Simulation summary

Within r2SCAN, LiSi2B [P42/nmc, no. 137] (temperature: 600 K) is found to have a frequency below which heat is carried in 100 nm grains (50%) of 126 cm-1 and a frequency below which heat is carried in 100 nm grains (90%) of 235 cm-1.

Within r2SCAN+rVV10, Sr6TeSe3S2 [C2/m] (at 300 K) is found to have a frequency below which heat is carried in 100 nm grains (50%) of 63 cm-1 and a frequency below which heat is carried in 100 nm grains (90%) of 117 cm-1.

type-I clathrate Si [Pm-3n] (at 600 K) was studied in r2SCAN, where its frequency below which heat is carried in 100 nm grains (50%) equals 95 cm-1 and its frequency below which heat is carried in 100 nm grains (90%) equals 238 cm-1.

Within r2SCAN, TiBa2OF6 [Cc, no. 9] (temperature: 300 K) is found to have a frequency below which heat is carried in 100 nm grains (50%) of 50 cm-1 and a frequency below which heat is carried in 100 nm grains (90%) of 728 cm-1.

Within r2SCAN, YPdAs [Pnma] (at 300 K) is found to have a frequency below which heat is carried in 100 nm grains (50%) of 52 cm-1 and a frequency below which heat is carried in 100 nm grains (90%) of 150 cm-1.

Bi2TeSe2 [R3m, no. 160] (temperature: 300 K) was studied in r2SCAN+rVV10, where its frequency below which heat is carried in 100 nm grains (50%) equals 32 cm-1 and its frequency below which heat is carried in 100 nm grains (90%) equals 105 cm-1.

Within r2SCAN+U, CrErO3 [Pnma, no. 62] (temperature: 300 K) is found to have a frequency below which heat is carried in 100 nm grains (50%) of 78 cm-1 and a frequency below which heat is carried in 100 nm grains (90%) of 304 cm-1.

Within r2SCAN+U, CeMnAs2O8 [I-4m2, no. 119] (temperature: 300 K) is found to have a frequency below which heat is carried in 100 nm grains (50%) of 74 cm-1 and a frequency below which heat is carried in 100 nm grains (90%) of 286 cm-1.

Within r2SCAN, ScLu3O6 [R-3, no. 148] (temperature: 600 K) is found to have a frequency below which heat is carried in 100 nm grains (50%) of 64 cm-1 and a frequency below which heat is carried in 100 nm grains (90%) of 134 cm-1.